Computed values

Q: What does r2SCAN with HSE06 band edges give for an O vacancy (VO) in ZrPbO4 (space group I41/a) (remark: further charges may be stable)?
A: The zero-phonon line for hole capture in charge state 0 is 1.79 eV, the reorganization energy for hole capture by the q = 0 defect is 0.80 eV, the mean energy of the phonons coupled to hole capture by a centre of charge 0 is 38 meV, the classical nonradiative hole-trapping barrier (defect charge 0 before capture) is 0.31 eV, the peak photon energy emitted if hole capture by the 0 charge state is radiative is 0.99 eV and the emission linewidth at 300 K for hole capture by the 0 charge state is 0.52 eV.